Calculated properties

- NiAsTe [Pmn21]: SevenNet-l3i5 (machine-learned potential) volume of the unit cell (6 atoms) 117.3 Å³
- Ni$_{2}$MnLa$_{2}$ [Immm]: DFT-r2SCAN volume of the unit cell (Z = 2) 208.5 Å³
- AgCu2NbTe4 [P-42m]: r2SCAN+rVV10 volume of the unit cell 220.7 Å³, number of atoms in the cell 8
- tetragonal hafnium dioxide: MACE-MPA-0 (machine-learned potential) volume of the unit cell (6 atoms) 67.51 Å³